Simulation summary

Q: What does r²SCAN give for orthorhombic Cu₄Sc₃Si₄ [Immm]?
A: The mass density is 5.08 g/cc, the energy above the lowest-energy combination of other phases is -33 meV per atom, the cohesive energy is 4.86 eV/atom and the total DOS at the Fermi energy is 0.20 per eV per atom.

Task: estimate the r2SCAN+rVV10 result for tetragonal MnMgTe₂ [P-4m2].
Answer: mass density 4.32 g/cc, energy above the lowest-energy combination of other phases 19 meV per atom and cohesive energy 3.35 eV/atom

Task: estimate the r²SCAN result for tetragonal InY₃Te₆ [I4₁/amd].
Answer: mass density 5.14 g/cc, energy above the lowest-energy combination of other phases 44 meV per atom and cohesive energy 4.18 eV/atom

Q: What does r2SCAN+U give for monoclinic MnCoYO₅ [P2₁/c]?
A: The mass density is 5.66 g/cc and the energy above the lowest-energy combination of other phases is 95 meV per atom.

Q: What does r²SCAN give for monoclinic TiSc₄O₄Se₄ [C2/m]?
A: The mass density is 4.70 g/cc.

Q: What does r²SCAN give for orthorhombic In₃ZnAu₁₂ [Pmm2]?
A: The mass density is 16.01 g/cc, the energy above the lowest-energy combination of other phases is 14 meV per atom, the cohesive energy is 3.24 eV/atom and the total DOS at the Fermi energy is 0.31 per eV per atom.

Q: What does r²SCAN give for NbAu [P4/nmm]?
A: The mass density is 13.54 g/cc, the energy above the lowest-energy combination of other phases is 63 meV per atom, the cohesive energy is 5.05 eV/atom and the total DOS at the Fermi energy is 0.75 per eV per atom.

Q: What does r²SCAN give for YInO3 [P63cm]?
A: The mass density is 5.97 g/cc, the energy above the lowest-energy combination of other phases is 4 meV per atom and the cohesive energy is 5.87 eV/atom.

Task: estimate the GGA-PBEsol result for Bi [I4/mmm].
Answer: mass density 11.49 g/cc, ⟨dNN⟩ 3.403 angstrom, unit-cell parameter a 3.403 angstrom, cell length c 5.215 angstrom and mean bond length between the Bi site and its 12 nearest neighbours 3.500 angstrom
As measured, Bi (native bismuth, R-3m) has a density of 9.8 g/cm³.

Q: What does r2SCAN+rVV10 give for amorphous Ge₀.₁As₀.₁₅Se₀.₇₅ (remark: a learned potential made the glass)?
A: The ρ is 4.252 g/cc, the E is 12.915 GPa, the average coordination number is 2.350, the mean nearest-neighbour bond distance is 2.391 angstrom and the formation energy is -0.050 eV/atom.

Q: What does r2SCAN+rVV10 give for amorphous Al₀.₄₂Si₀.₂₇B₀.₁₈P₀.₁₃O₁.₇₆₅ (remark: a learned potential made the glass)?
A: The ρ is 2.431 g/cc, the E is 71.774 GPa, the cation coordination number (mean) is 3.958, the mean nearest-neighbour bond distance is 1.644 angstrom and the formation energy is -2.885 eV/atom.

Q: What does r²SCAN give for cubic Nb₁₀Ca₆C₁₅ [Im-3m]?
A: The mass density is 5.69 g/cc, the energy above the lowest-energy combination of other phases is 261 meV per atom, the cohesive energy is 6.42 eV/atom and the total DOS at the Fermi energy is 0.21 per eV per atom.

Task: estimate the r²SCAN result for orthorhombic AuCdS₂ [Cmmm].
Answer: mass density 7.68 g/cc, cohesive energy 2.98 eV/atom and total DOS at the Fermi energy 0.051 per eV per atom

Task: estimate the r²SCAN result for cubic InY₃N [Pm-3m] (+1.5% isotropic strain within the (001) plane).
Answer: mass density 5.770 g/cc, ⟨dNN⟩ 2.615 angstrom, shortest Y–neighbor distance in the first coordination shell 2.388 angstrom, longest Y bond length in the first coordination shell 2.441 angstrom and relative change in the (001) interplanar spacing -0.706 %

Task: estimate the r²SCAN result for monoclinic Au₂Cu₂Ge [C2/m] (remark: elastically unstable).
Answer: mass density 13 g/cc

Q: What does GGA-PBEsol give for rhombohedral In₂BiRbCl₆ [R3]?
A: The mass density is 3.536 g/cc, the ⟨dNN⟩ is 2.843 angstrom, the unit-cell parameter a is 7.797 angstrom, the cell length c is 19.72 angstrom and the mean bond length between the Bi site and its 6 nearest neighbours is 2.720 angstrom.

Q: What does r²SCAN give for fluorite CdF2 [Fm-3m]?
A: The mass density is 6.39 g/cc, the energy above the lowest-energy combination of other phases is -860 meV per atom and the cohesive energy is 3.44 eV/atom.
Experimentally, it has a density of 6.382 g/cm³ (293 K, given as specific gravity) and a cohesive energy of 229.8 kcal/mol.

Task: estimate the r²SCAN result for tetragonal Sn₃CuBa [I4mm].
Answer: mass density 6.863 g/cc, ⟨dNN⟩ 2.866 angstrom, unit-cell parameter a 4.950 angstrom, cell length c 11.00 angstrom and mean bond length between the Cu site and its 5 nearest neighbours 2.694 angstrom

Q: What does r²SCAN give for Cu15O12(AsO4)2 [C2/m]?
A: The mass density is 5.94 g/cc, the energy above the lowest-energy combination of other phases is 33 meV per atom and the cohesive energy is 4.11 eV/atom.

Task: estimate the r2SCAN+rVV10 result for rhombohedral ScBiTe₃ [R3m].
Answer: mass density 6.55 g/cc, energy above the lowest-energy combination of other phases 23 meV per atom and cohesive energy 3.69 eV/atom

Q: What does r²SCAN give for rhombohedral Mg₃Lu₄O₉ [R32]?
A: The mass density is 7.30 g/cc, the energy above the lowest-energy combination of other phases is 232 meV per atom and the cohesive energy is 6.30 eV/atom.

Q: What does r²SCAN give for trigonal In₂Pd₃ [P-3m1]?
A: The mass density is 9.66 g/cc, the cohesive energy is 3.85 eV/atom and the total DOS at the Fermi energy is 0.40 per eV per atom.

Q: What does r²SCAN give for tetragonal Rh₂PrSi₂ [I4/mmm]?
A: The mass density is 7.79 g/cc, the energy above the lowest-energy combination of other phases is -85 meV per atom and the total DOS at the Fermi energy is 0.51 per eV per atom.

Task: estimate the r²SCAN result for monoclinic PtSi₂O₆ [C2].
Answer: mass density 5.18 g/cc, energy above the lowest-energy combination of other phases 87 meV per atom and cohesive energy 5.70 eV/atom